{"formula": "Ni5VZn4", "sg": "#123", "xc": "DFT-r2SCAN", "density of states at the Fermi level [per eV per atom]": 0.49}
{"formula": "AsLaNi", "sg": "#109", "xc": "DFT-r2SCAN", "density of states at the Fermi level [per eV per atom]": 0.51}